First-principles data

tetragonal Ti-Pt-Au compound Ti8PtAu3 (P4/mmm, #123)
functional: DFT (r2SCAN)
E_hull: 62 meV per atom
atomisation energy per atom: 4.91 eV per atom
DOS at the Fermi level: 0.43 per eV per atom
γ_bare: 12.1 mJ/(mol K²)
D_calc: 9.66 g/cm3
spin-orbit-corrected formation energy per atom: -0.475 eV per atom

HAsTeO5 (P21/c)
functional: r2SCAN+rVV10
C_V,m at 50 K: 26.4 J/(mol K)
C_V,m at 100 K: 60.0 J/(mol K)
C_V,m at 200 K: 105.6 J/(mol K)
C_V,m at 298 K: 132.8 J/(mol K)
C_V,m at 600 K: 170.4 J/(mol K)
C_V,m at 1000 K: 184.8 J/(mol K)

orthorhombic V-Ir compound VIr5 (Amm2, #38)
functional: PBEsol+DMFT
electronic specific heat coefficient C_el/T: 12.564 mJ/(mol K²)

monoclinic Sc-Co-Zn compound ScCoZn11 (C2/m, #12)
functional: DFT (r2SCAN)
E_hull: 20 meV per atom
atomisation energy per atom: 2.07 eV per atom
DOS at the Fermi level: 0.37 per eV per atom
γ_bare: 11.4 mJ/(mol K²)
D_calc: 7.33 g/cm3

Y2Ni2O5 (Pmc21)
functional: PET-OMat, harmonic, on a structure that the potential relaxed and DFT didn't
upper-to-lower edge frequency ratio of the lowest phonon band gap (machine-learning potential, 1 if no gap): 1
zero-point energy from a machine-learned potential: 55.0 meV per atom
vibrational entropy at 298 K from a machine-learning potential: 194.4 J/(mol K)

trigonal barium bismuth protactinium oxide (Ba3Bi2PaO9) (P-3m1, #164)
functional: DFT (r2SCAN)
E_hull: 56 meV per atom
atomisation energy per atom: 5.43 eV per atom
DOS at the Fermi level: 0.14 per eV per atom
γ_bare: 5.1 mJ/(mol K²)
D_calc: 7.62 g/cm3
spin-orbit-corrected formation energy per atom: -2.536 eV per atom

Lu3AlN (Pm-3m)
functional: PET-OMAD-S (machine-learned potential)
frequency of the lowest Γ-point optical mode (negative values denote imaginary frequencies): 93.87 cm⁻¹
isotropically averaged linear thermal expansion coefficient (TEC) at room temperature: 9.485 ppm/K
average Grüneisen parameter at room temperature: 1.392
heat capacity at constant pressure (300 K): 114.75 J/(mol K)
entropy (298.15 K): 172.15 J/(mol K)

orthorhombic Ca-Ni-Cu-Sn compound Ca2NiCuSn4 (Amm2, #38)
functional: DFT (r2SCAN)
E_hull: 16 meV per atom
atomisation energy per atom: 3.66 eV per atom
DOS at the Fermi level: 0.35 per eV per atom
γ_bare: 6.64 mJ/(mol K²)
D_calc: 6.01 g/cm3
spin-orbit-corrected formation energy per atom: -0.436 eV per atom

BaGeB2Se6 (P1)
functional: DFT (r2SCAN)
entropy of lattice vibrations at 50 K: 45 J/(mol K)
entropy of lattice vibrations at 100 K: 121 J/(mol K)
entropy of lattice vibrations at 200 K: 237 J/(mol K)
entropy of lattice vibrations at 298 K: 320 J/(mol K)
entropy of lattice vibrations at 600 K: 481 J/(mol K)
entropy of lattice vibrations at 1000 K: 605 J/(mol K)

Ta2FeCo9 (P4/mmm)
functional: DFT (r2SCAN)
E_hull: 64 meV per atom
atomisation energy per atom: 5.30 eV per atom
DOS at the Fermi level: 0.46 per eV per atom
γ_bare: 12.8 mJ/(mol K²)
D_calc: 11.25 g/cm3
spin-orbit-corrected formation energy per atom: -0.045 eV per atom

cubic Hf-Pd-Zn compound HfPdZn2 (F-43m, #216), (110) surface, 4.4 Å thick film
functional: PBEsol+DMFT
electronic specific heat coefficient C_el/T: 7.984 mJ/(mol K²)

α-Zr2N2S
functional: PET-OMAD-S (machine-learned potential)
frequency of the lowest Γ-point optical mode (negative values denote imaginary frequencies): 160.3 cm⁻¹
isotropically averaged linear thermal expansion coefficient (TEC) at room temperature: 7.108 ppm/K
linear thermal expansion coefficient perpendicular to the c axis at room temperature: 5.877 ppm/K
linear thermal expansivity along c at room temperature: 9.572 ppm/K
average Grüneisen parameter at room temperature: 1.515
heat capacity at constant pressure (300 K): 98.20 J/(mol K)

hexagonal hafnium manganese telluride (Hf6MnTe2) (P-62m, #189)
functional: DFT (r2SCAN)
E_hull: 35 meV per atom
atomisation energy per atom: 5.49 eV per atom
DOS at the Fermi level: 0.49 per eV per atom
γ_bare: 10.44 mJ/(mol K²)
D_calc: 12.34 g/cm3
spin-orbit-corrected formation energy per atom: -0.383 eV per atom

hexagonal Pr-Pt compound Pr7Pt3 (P6_3mc, #186)
functional: DFT (r2SCAN)
remark: 4f levels left out
E_hull: 0.0 meV per atom
DOS at the Fermi level: 1.04 per eV per atom
γ_bare: 24.6 mJ/(mol K²)
D_calc: 8.77 g/cm3
spin-orbit-corrected formation energy per atom: -0.782 eV per atom

orthorhombic Ti-Ni-Pt compound TiNi5Pt6 (Cmmm, #65)
functional: DFT (r2SCAN)
E_hull: 9 meV per atom
atomisation energy per atom: 5.54 eV per atom
DOS at the Fermi level: 0.80 per eV per atom
γ_bare: 22.6 mJ/(mol K²)
D_calc: 15.61 g/cm3
spin-orbit-corrected formation energy per atom: -0.361 eV per atom

tetragonal Mg-W-Ni compound MgWNi14 (P4/mmm, #123)
functional: DFT (r2SCAN)
E_hull: 36 meV per atom
atomisation energy per atom: 4.69 eV per atom
DOS at the Fermi level: 0.92 per eV per atom
γ_bare: 34.9 mJ/(mol K²)
D_calc: 9.66 g/cm3
spin-orbit-corrected formation energy per atom: -0.013 eV per atom